Calculated properties

Compound; Symmetry; Method; Result
Au; -; PBE; "unit-cell volume 71.82 Å³; number of atoms in the cell 4; volume per atom 17.95 Å³"
Na2MgGeS4; Pc; r²SCAN+rVV10; "cell volume (Z = 2) 346.9 Å³; volume per atom 21.68 Å³"